DFT results

With r2SCAN and HSE06, we obtain for CaFeOSe in Pnma an electronic contribution to the dielectric constant of 4.91, an ionic dielectric constant of 5.20, a refractive index n of 2.22, a birefringence of 0.136, a sub-bandgap reflectance of 0.143 and an electronic polarisability of 10.1 Å³ per formula unit.

Calculations on Ca3Ir(CN)3 in P63/m with r2SCAN yield an electronic contribution to the dielectric constant of 5.45, an ionic dielectric constant of 7.03, a refractive index n of 2.34, a birefringence of 0.266, a sub-bandgap reflectance of 0.160 and an electronic polarisability of 23.0 Å³ per formula unit.

With HSE06, we obtain for Gd3MnGaS7 in P63 an electronic contribution to the dielectric constant of 6.55, a refractive index n of 2.56, a birefringence of 0.040, a sub-bandgap reflectance of 0.192 and an electronic polarisability of 39.5 Å³ per formula unit.

Calculations on kuksite (Pb3Zn3(TeO6)(PO4)2) with r2SCAN yield an electronic contribution to the dielectric constant of 3.71, an ionic dielectric constant of 16.1, a refractive index n of 1.93, a birefringence of 0.019, a sub-bandgap reflectance of 0.100 and an electronic polarisability of 36.0 Å³ per formula unit. Experiment gives Pb3Zn3(TeO6)(PO4)2 (kuksite, Cmmm) a refractive index of 1.971 (at 589 nm, least principal value).

Calculations on NiFeTeO6 in P42nm with HSE06 yield an electronic contribution to the dielectric constant of 6.90, a refractive index n of 2.63, a birefringence of 0.647, a sub-bandgap reflectance of 0.201 and an electronic polarisability of 15.0 Å³ per formula unit.

With PBE0, we obtain for NaAlSi6O(CN2)4N6 in P21 an electronic contribution to the dielectric constant of 2.94, a frequency of the lowest-lying optic mode at the zone centre of 18 1/cm and a maximum phonon frequency ω_max at Γ (with NAC) of 2400 1/cm.

Calculations on CaFeF6 in P-1 with HSE06 yield an electronic contribution to the dielectric constant of 2.45, a refractive index n of 1.56, a birefringence of 0.042, a sub-bandgap reflectance of 0.048 and an electronic polarisability of 8.57 Å³ per formula unit.

Calculations on Sr3NiTa2O9 in P-3m1 with HSE06 yield an electronic contribution to the dielectric constant of 4.11, a refractive index n of 2.03, a birefringence of 0.013, a sub-bandgap reflectance of 0.115 and an electronic polarisability of 23.3 Å³ per formula unit.

With r2SCAN, we obtain for BaAgSF in P4/nmm an electronic contribution to the dielectric constant of 4.70, an ionic dielectric constant of 11.2, a refractive index n of 2.17, a birefringence of 0.233, a sub-bandgap reflectance of 0.136 and an electronic polarisability of 11.1 Å³ per formula unit.

With HSE06, we obtain for BaYAuSe2S in Cmcm an electronic contribution to the dielectric constant of 6.79, a refractive index n of 2.61, a birefringence of 0.138, a sub-bandgap reflectance of 0.198 and an electronic polarisability of 23.9 Å³ per formula unit.

Calculations on NbWO5 in C2/c with r2SCAN+U and HSE06 (remark: has imaginary modes) yield an electronic contribution to the dielectric constant of 6.03, a refractive index n of 2.46, a birefringence of 0.366, a sub-bandgap reflectance of 0.177, an electronic polarisability of 12.8 Å³ per formula unit and a wavenumber of the highest-lying longitudinal polar phonon of 989 1/cm.

With HSE06, we obtain for BaSb2B4O12 in C2/c an electronic contribution to the dielectric constant of 2.97, a refractive index n of 1.72, a birefringence of 0.090, a sub-bandgap reflectance of 0.071 and an electronic polarisability of 21.2 Å³ per formula unit.